| crystal | space group | theory | calculated onset above band gap [eV] | onset of direct absorption at 10 per μm [eV] | direct absorption at 589 nm [per μm] | efficiency of an ideal solar cell 0.5 μm thick by direct absorption [%] |
|---|---|---|---|---|---|---|
| Cs₂RhCl₂F₄ | I4/mmm | r2SCAN shifted to the HSE06 gap | 2.59 | 5.02 | 0.17 | 2.8 |
| Rb₂CoPt₂Se₄ | C2/m | r2SCAN+rVV10 shifted to the HSE06 gap | 0.33 | 2.28 | 2.9 | 19.8 |
| Sr₂CeCu₂S₅ | C2/m | r2SCAN shifted to the HSE06 gap | 0.21 | 1.72 | 9.8 | 25.9 |
| CaMoSbO₆ | C2/c | r2SCAN+U shifted to the HSE06 gap | 0.64 | 4.02 | 0.48 | 12.7 |